Crystal & Space group & Case & Functional & Surface ionization energy [eV] \\
\hline
(110)-oriented clinopyroxene NaInGe$_{2}$O$_{6}$ surface & - & O termination above InO, from the bulk band edges & HSE06 & 8.46 \\
(100)-oriented half-Heusler titanium nickel tin surface & F$\bar{4}$3m & Ni termination above TiSn, from the bulk band edges & r2SCAN & 4.42 \\